First-principles data

## Sc<sub>6</sub>SiGe<sub>2</sub>Se<sub>3</sub> (#12)
PET-OMat-S (machine-learned potential) results
cell volume: 502.1 Å³
number of atoms in the cell: 24
volume per atom: 20.92 Å³

## C8H7IO (Cc)
r²SCAN+rVV10 results
unit cell volume (68 atoms): 757.5 Å³
volume per atom: 11.14 Å³

## CaAl<sub>2</sub>O(BO<sub>3</sub>)<sub>2</sub> (#167)
r²SCAN results
volume of the conventional unit cell (hexagonal axes): 939.6 Å³
number of atoms in the cell: 72

## ScPb (Cmcm)
N12 results
unit cell volume (8 atoms): 197.0 Å³
volume per atom: 24.62 Å³

## K<sub>3</sub>AuSe<sub>2</sub> (#167)
r²SCAN results
unit-cell volume (hexagonal axes, 36 atoms): 1256 Å³
volume per atom: 34.88 Å³

## CaMg<sub>7</sub>Se<sub>8</sub> (#216)
GGA-PBEsol results
conventional cell volume: 1737 Å³
number of formula units Z: 4

## Mg7Zr (Fm-3m)
r²SCAN results
volume of the unit cell: 722.9 Å³
number of formula units Z: 4

## MnFeB<sub>2</sub> (#31)
GGA-PBEsol results
unit cell volume: 63.24 Å³
number of formula units Z: 2

## BaScB<sub>2</sub>O<sub>6</sub> (#148)
OFR2 results
volume of the conventional unit cell (hexagonal axes): 386.9 Å³
number of formula units Z: 3

## Kr (#194)
PBEsol+D3(BJ) results
conventional cell volume (2 atoms): 91.11 Å³

## LuF<sub>3</sub> (#194)
SevenNet-0 (machine-learned potential) results
conventional cell volume: 88.35 Å³
number of formula units Z: 2

## PdH (Fm-3m)
revPBE results
unit cell volume: 71.68 Å³
number of formula units Z: 4

## ScPdPtSn (#216)
optB86b-vdW results
cell volume: 281.0 Å³
number of atoms in the cell: 16

## Sc3Ga3Al2 (Cmcm)
r²SCAN results
cell volume: 592.6 Å³
number of formula units Z: 4

## Pb2SrCaTe4 (P2/m)
GGA-PBEsol results
unit cell volume: 270.1 Å³
number of atoms in the cell: 8
volume per atom: 33.77 Å³

## V<sub>4</sub>W<sub>2</sub>Ga<sub>3</sub>C<sub>3</sub> (#15)
r²SCAN results
volume of the unit cell (48 atoms): 587.5 Å³